Crystal & Space group & Method & Result \\
\hline
Cd3HgSSe3 & P3m1 & DFT-r2SCAN & volume of the unit cell 225.9 Å³; number of formula units Z 1 \\
rhombohedral GeBi₂S₂Te₂ & R3m & r²SCAN+rVV10 & unit cell volume (hexagonal axes) 593.1 Å³; number of formula units Z 3; volume per atom 28.24 Å³ \\
monoclinic NbOFBr₂ & C2 & HSE06+D3(BJ) & volume of the conventional unit cell 452.3 Å³; number of formula units Z 4 \\
tetragonal Ag₄HfSc₃ & P4/mmm & MACE-MPA-0 (machine-learned potential) & volume of the unit cell 162.1 Å³; number of atoms in the cell 8; volume per atom 20.26 Å³ \\